Computed values

According to DD-r2SCANH with spin-orbit coupling, antiperovskite Mg3AsN has an excess of the smallest direct bandgap over the fundamental bandgap at the DD-r2SCANH level of 0.00 eV.
According to r2SCAN+U, YCu3O6 [I41/a, no. 88] has an elastic shear modulus of 50 GPa and an elastic modulus of 132 GPa.